According to PET-OMat-S+D3(BJ) (machine-learned potential), SiTe (space group Cmc2₁) (remark: doubtful: it relaxed to a cell whose proportions differ from the given one's by over 8%) has a unit cell volume (8 atoms) of 214.7 Å³.

According to r2SCAN+rVV10, AuTeCl (space group P2₁/c) has a unit cell volume of 322.3 Å³ and a number of atoms in the cell of 12.

According to SevenNet-l3i5 (machine-learned potential), LiSn (space group P2/m) has a cell volume of 125.1 Å³ and a number of formula units Z of 3.

According to r²SCAN, La₂Ir₃PtP₄ (space group P4̄m2) has a unit-cell volume of 172.9 Å³ and a number of atoms in the cell of 10.

According to PET-OMAD-S (machine-learned potential), SnSi₅Ge₅C (space group Cm) has a unit cell volume (24 atoms) of 481.8 Å³.

At the r²SCAN level, Sc₂PCl (space group Fmmm) shows a cell volume of 652.0 Å³ and a number of formula units Z of 8.

According to PET-OMAD-S (machine-learned potential), Sn₂PbSi₅ (space group Cmm2) has a unit cell volume (16 atoms) of 406.3 Å³ and a volume per atom of 25.40 Å³.

At the MACE-MPA-0+D3(BJ) (machine-learned potential) level, MoSe₂ (space group P6̄m2) shows a unit-cell volume (9 atoms) of 186.5 Å³ and a volume per atom of 20.72 Å³.

According to r2SCAN+rVV10, Na3Y2UTe6 (space group C2/m) has a volume of the unit cell (24 atoms) of 762.0 Å³ and a volume per atom of 31.75 Å³.

At the r²SCAN level, Zn₂Mo₃O₈ (space group R3m) shows a unit cell volume (hexagonal axes) of 450.8 Å³ and a number of atoms in the cell of 39.

According to r2SCAN+rVV10, YAu₃S₃ (space group C2/c) has a volume of the conventional unit cell (56 atoms) of 1242 Å³.

According to LDA, NiSi₂ (space group Fm3̄m) has a unit-cell volume of 153.0 Å³, a number of formula units Z of 4 and a volume per atom of 12.75 Å³.

According to MACE-MPA-0 (machine-learned potential), Cu₃Ag₃Sn₂ (space group Pmm2) has a unit-cell volume of 136.5 Å³ and a number of atoms in the cell of 8.

At the r²SCAN level, Hf₃CuGa₃ (space group C2/m) shows a unit-cell volume of 486.6 Å³, a number of atoms in the cell of 28 and a volume per atom of 17.38 Å³.

According to r²SCAN, Sr₃N₂ (space group P3̄m1) has a unit-cell volume (5 atoms) of 126.5 Å³.

At the Stillinger-Weber (force field) level, Cd₂ZnSe₃ (space group P3m1) shows a cell volume (Z = 1) of 155.4 Å³.

At the r²SCAN level, wurtzite AlSb shows a unit cell volume (4 atoms) of 118.2 Å³ and a volume per atom of 29.55 Å³.

At the GGA-PBEsol level, FeCoPdNi (space group Pmmm) shows a unit-cell volume of 47.08 Å³, a number of formula units Z of 1 and a volume per atom of 11.77 Å³.

At the r²SCAN level, ThTiO₄ (space group P2/c) shows a unit cell volume of 152.4 Å³ and a number of formula units Z of 2.

At the PET-OMAD-S (machine-learned potential) level, BaAu₂AgGa (space group I4̄m2) shows a unit cell volume of 230.4 Å³ and a number of formula units Z of 2.

According to r²SCAN, KSbSe₂ (space group R3̄m) has a unit cell volume (hexagonal axes) of 352.3 Å³, a number of atoms in the cell of 12 and a volume per atom of 29.36 Å³.

At the r2SCAN+rVV10 level, Tl4La3YS8 (space group R-3m) shows a unit-cell volume (hexagonal axes, Z = 3) of 1347 Å³.

According to r²SCAN, CsSrScI6 (space group P312) has a conventional cell volume (Z = 1) of 474.2 Å³ and a volume per atom of 52.69 Å³.

According to PET-OMat (a learned potential that was trained on PBE), at its own relaxed structure and not DFT's, LaAu (space group Pnma) has a unit-cell volume (8 atoms) of 222.8 Å³ and a volume per atom of 27.85 Å³.